[PBEsol] Ti2Pt3 [I4/mmm]: volume of the conventional unit cell = 149.6 Å³, number of atoms in the cell = 10
[PBE] GaIn2NAs2 [Imm2]: unit cell volume = 268.4 Å³, number of formula units Z = 2
[PBE] ZrAl [P-6m2]: volume of the unit cell (Z = 1) = 40.04 Å³, volume per atom = 20.02 Å³
[PBE] MoTaC2 [R-3m]: unit cell volume (hexagonal axes) = 129.6 Å³, number of formula units Z = 3, volume per atom = 10.80 Å³
[r2SCAN] KBH4 [R-3m]: unit cell volume (hexagonal axes, Z = 6) = 430.2 Å³
[PBE] Pb3Sn2Si3 [R3m]: unit cell volume (hexagonal axes) = 777.8 Å³, number of atoms in the cell = 24
[PET-OMAD-S (machine-learned potential)] rock-salt InTe: unit-cell volume = 232.3 Å³, number of formula units Z = 4
[SevenNet-0 (machine-learned potential)] cubic RuBaO3: cell volume V = 67.27 Å³, number of formula units Z = 1